crystal; space group; method; result
Ba2BS6; P21/c; r2SCAN+rVV10 shifted to the HSE06 gap; "refractive index n (λ → ∞) 2.21; electronic part of the relative permittivity (εel) 4.87; optical constant n at 589 nm 2.30; optical birefringence (λ → ∞) 0.065; Δn at 589 nm 0.075; reciprocal dispersive power 16"
Na2Ce2NpS6; C2/m; r2SCAN+rVV10 shifted to the HSE06 gap; "refractive index n (λ → ∞) 2.23; electronic part of the relative permittivity (εel) 4.98; optical constant n at 589 nm 2.64; optical birefringence (λ → ∞) 0.318; Δn at 589 nm 0.782; direct absorption edge (α = 1 μm⁻¹) 2.30 eV"
Fr2KAmCl6; Fm-3m; r2SCAN+rVV10 shifted to the HSE06 gap; "refractive index n (λ → ∞) 1.61; electronic part of the relative permittivity (εel) 2.59; optical constant n at 589 nm 1.63; reciprocal dispersive power 47; direct absorption edge (α = 1 μm⁻¹) 3.20 eV; calculated E_onset − Eg 0.10 eV"
ZnFe3(P2O7)2; P21/c; r2SCAN+U shifted to the HSE06 gap; "refractive index n (λ → ∞) 1.76; electronic part of the relative permittivity (εel) 3.11; optical constant n at 589 nm 1.78; optical birefringence (λ → ∞) 0.008; Δn at 589 nm 0.008; reciprocal dispersive power 51"
ReClF3; P-1; r2SCAN+rVV10 shifted to the HSE06 gap; "refractive index n (λ → ∞) 2.09; electronic part of the relative permittivity (εel) 4.36; optical constant n at 589 nm 2.22; optical birefringence (λ → ∞) 0.489; Δn at 589 nm 0.623; direct absorption edge (α = 1 μm⁻¹) 2.56 eV"
Cm3Re2O10; C2/m; r2SCAN shifted to the HSE06 gap; "refractive index n (λ → ∞) 2.64; electronic part of the relative permittivity (εel) 6.99; optical constant n at 589 nm 2.45; optical birefringence (λ → ∞) 0.427; Δn at 589 nm 0.478; direct absorption edge (α = 1 μm⁻¹) 1.36 eV"
NiAuF6 (nickel gold fluoride); C2/c; r2SCAN+U shifted to the HSE06 gap; "refractive index n (λ → ∞) 2.04; electronic part of the relative permittivity (εel) 4.16; optical constant n at 589 nm 2.27; optical birefringence (λ → ∞) 0.227; Δn at 589 nm 0.405; direct absorption edge (α = 1 μm⁻¹) 2.30 eV"
PbScO2F; P4mm; r2SCAN shifted to the HSE06 gap; "refractive index n (λ → ∞) 2.10; electronic part of the relative permittivity (εel) 4.43; optical constant n at 589 nm 2.17; optical birefringence (λ → ∞) 0.133; Δn at 589 nm 0.137; reciprocal dispersive power 23"
KLiRuBr6 (potassium lithium ruthenium bromide); P312; r2SCAN+rVV10 shifted to the HSE06 gap; "refractive index n (λ → ∞) 2.10; electronic part of the relative permittivity (εel) 4.42; optical constant n at 589 nm 2.30; optical birefringence (λ → ∞) 0.067; Δn at 589 nm 0.472; direct absorption edge (α = 1 μm⁻¹) 1.58 eV"
Y2HfS5 (yttrium hafnium sulfide); Pnma; r2SCAN shifted to the HSE06 gap; "refractive index n (λ → ∞) 2.76; electronic part of the relative permittivity (εel) 7.59; optical constant n at 589 nm 2.97; optical birefringence (λ → ∞) 0.048; Δn at 589 nm 0.066; direct absorption edge (α = 1 μm⁻¹) 2.57 eV"
Magnéli phase V6O11; -; r2SCAN+U shifted to the HSE06 gap; "refractive index n (λ → ∞) 2.88; electronic part of the relative permittivity (εel) 8.30; optical constant n at 589 nm 3.36; optical birefringence (λ → ∞) 0.388; Δn at 589 nm 0.351; direct absorption edge (α = 1 μm⁻¹) 1.56 eV"
Cu4Mo5O17 (copper molybdenum oxide); P-1; r2SCAN shifted to the HSE06 gap; "refractive index n (λ → ∞) 2.90; electronic part of the relative permittivity (εel) 8.39; optical constant n at 589 nm 4.00; optical birefringence (λ → ∞) 0.182; Δn at 589 nm 0.580; direct absorption edge (α = 1 μm⁻¹) 1.77 eV"